Cu2GaAlTe4 (I-4), temperature: 900, bands: hse06, carriers: electrons, doping: 19
functional: strained cells' stresses (r2SCAN)
input longitudinal modulus for the AMSET calculation: 92 GPa

La3Pd3Al (Cmcm)
functional: DFT-r2SCAN
C_abs/V of a small sphere in water (400–700 nm): 24 μm²/μm³
C_abs/V of a small sphere in water (700–1350 nm): 4.6 μm²/μm³

EuRhSi3(100) surface (I4mm), 8.3 Å slab
functional: DFT-PBEsol
⟨d_NN⟩: 2.484 angstrom
film thickness (nucleus to nucleus): 6.264 angstrom
smallest interatomic separation: 2.301 angstrom

GeAsSe glass (atomic ratio Ge:As:Se = 29:30:41)
functional: r2SCAN+rVV10
remark: a learned potential made the glass
electronic dielectric constant: 10.1
static dielectric constant (electronic + ionic): 14.5

P2Se (Cm)
functional: r2SCAN+rVV10
mean atoms-in-molecules (AIM) charge on P: 0.12 e
mean atoms-in-molecules (AIM) charge on Se: -0.24 e

ZrO2 glass, scandium on the zirconium site, ⟨…⟩ over sites
functional: DFT-r2SCAN
remark: the same calculation in HSE06 failed its lab check; a learned potential made the glass
trap level E_t − E_v (0/-): 0.36 eV

Nd2Ir2O7 (Fd-3m)
functional: DFT-r2SCAN
enthalpy of formation: -2.19 eV/atom

ScZr2 (C2/m)
functional: DFT-r2SCAN
average interband contribution to Im(ε) in the 800–2500 nm range: 42

EuReH9 (P6_3/mmc)
functional: DFT-r2SCAN
magnitude of m_s(Eu) with SOC: 6.73 μ_B
net spin magnetisation including spin-orbit coupling: 6.98 μB per formula unit

SiNO glass (atomic ratio Si:N:O = 52:38:10, mass density 2.454 g cm⁻³)
functional: r2SCAN+rVV10
remark: a learned potential made the glass
amorphous limit of thermal conductivity (Cahill–Pohl) at 300 K: 1.3 W m⁻¹ K⁻¹
high-T Cahill-Watson-Pohl minimum thermal conductivity: 1.7 W m⁻¹ K⁻¹
longitudinal wave velocity: 8.30 km/s
transverse sound velocity: 5.00 km/s

Rb3Cl2Br (P-3m1)
functional: DFT-PBEsol
enthalpy of formation: -1.94 eV/atom

Y4MgAg3 (Pmmm)
functional: DFT-r2SCAN
resistivity–mean free path product along the worst axis: 24.6 ×10⁻¹⁶ Ω m²

NiPdAl2 (P4/mmm)
functional: DFT-r2SCAN
electric field gradient V_zz at Ni: -0.36 ×10²¹ V/m²
EFG asymmetry parameter η at the Ni site: 0.00
Ni quadrupolar coupling magnitude: 1.43 MHz
max. NQR freq. (Ni): 0.714 MHz
electric field gradient V_zz at Pd: 1.53 ×10²¹ V/m²
EFG asymmetry parameter η at the Pd site: 0.00

CaCu4P2 (P4_2/mnm), neutral missing calcium atom, under calcium-rich conditions
functional: DFT-r2SCAN
defect formation energy (no ionic relaxation): 3.52 eV
total moment difference (final − initial): 0.0 μ_B

Sr2Cu3Sn (R-3m)
functional: DFT-PBEsol
volume: 20.8 A^3/atom

GdIn7Se20 (P1), (10-2) surface
functional: r2SCAN+rVV10
E_surf: 0.20 J/m^2